First-principles data

With r2SCAN meta-GGA, we obtain for B1 AlN a volume of the unit cell (8 atoms) of 65.64 Å³.
Calculations on MnFe2Pd3 [P4/mmm] with PET-OMat-S (machine-learned potential) (remark: not the ground state) yield a volume of the unit cell of 85.25 Å³ and a number of formula units Z of 1.
Calculations on CoIr3Ge4 [Pm] with GGA-PBEsol yield a volume of the unit cell (8 atoms) of 118.4 Å³.
Calculations on TaRh2Cu [Fm-3m] with optB86b-vdW yield a volume of the unit cell of 227.9 Å³, a number of atoms in the cell of 16 and a volume per atom of 14.24 Å³.
With r2SCAN meta-GGA, we obtain for HfPoSe [Pnma] a volume of the unit cell (Z = 4) of 374.6 Å³.
With DFT-LDA, we obtain for Cd2In3MnS8 [R-3m] (remark: doubtful) a volume of the unit cell (hexagonal axes) of 880.1 Å³ and a number of formula units Z of 3.
With r2SCAN meta-GGA, we obtain for IrCuSn2 [P-3m1] a volume of the unit cell (Z = 1) of 76.76 Å³.
With GGA-PBEsol, we obtain for Cs4AuH3 [Pmmm] a volume of the unit cell (Z = 1) of 281.1 Å³.
Calculations on BaO2 [Immm] with r2SCAN meta-GGA yield a volume of the unit cell of 109.7 Å³, a number of atoms in the cell of 6 and a volume per atom of 18.28 Å³.
With r2SCAN+rVV10, we obtain for Rh2Pd3Bi4 [I4/mmm] a volume of the unit cell (18 atoms) of 371.0 Å³ and a volume per atom of 20.61 Å³.
With PET-MAD-S 1.6 (machine-learned potential), we obtain for LiCaLuF6 [P3] a volume of the unit cell of 99.82 Å³ and a number of formula units Z of 1.
With HSEsol, we obtain for La7Bi2Br6 [Fm-3m] a volume of the unit cell (Z = 4) of 1897 Å³.
Calculations on CoPtAl6 [R3m] with EAM (force field) (remark: doubtful: it relaxed to a cell whose proportions differ from the given one's by over 8%) yield a volume of the unit cell (hexagonal axes) of 373.3 Å³ and a number of atoms in the cell of 24.
With r2SCAN meta-GGA, we obtain for Au7Ge [Fm-3m] a volume of the unit cell of 564.8 Å³ and a number of formula units Z of 4.
With r2SCAN meta-GGA, we obtain for V4AuC2As [P-6m2] a volume of the unit cell (Z = 1) of 96.96 Å³.
With r2SCAN meta-GGA, we obtain for Pb6Si3C [I-4m2] a volume of the unit cell (Z = 2) of 565.2 Å³ and a volume per atom of 28.26 Å³.